First-principles data

Q: What does BEEF-vdW give for Li2BaS2 (I4/mmm)?
A: The volume of the unit cell is 205.3 Å³, the number of atoms in the cell is 10 and the volume per atom is 20.53 Å³.

Q: What does GGA-PBEsol give for tetragonal AgCo2Zr2 (P4/mbm)?
A: The volume of the unit cell (10 atoms) is 157.7 Å³.

Q: What does GGA-PBE give for trigonal Ag2BiIn2 (P3m1)?
A: The volume of the unit cell (10 atoms) is 255.4 Å³.

Q: What does r2SCAN+rVV10 give for Tl8TeI3Cl3 (R-3m)?
A: The volume of the unit cell (hexagonal axes) is 1715 Å³, the number of atoms in the cell is 45 and the volume per atom is 38.11 Å³.

Q: What does GGA-PBEsol give for orthorhombic AuBaSn (Pmmm)?
A: The volume of the unit cell is 182.9 Å³, the number of formula units Z is 2 and the volume per atom is 30.48 Å³.

Q: What does GGA-PBEsol give for Au5Ag6In3 (P3m1)?
A: The volume of the unit cell (14 atoms) is 251.9 Å³.

Q: What does r2SCAN+D4 give for rhombohedral lithium hexachloroniobate (R-3)?
A: The volume of the unit cell (hexagonal axes) is 561.4 Å³, the number of atoms in the cell is 24 and the volume per atom is 23.39 Å³.

Q: What does GFN1-xTB (tight binding) give for ST12 germanium?
A: The volume of the unit cell (12 atoms) is 268.3 Å³.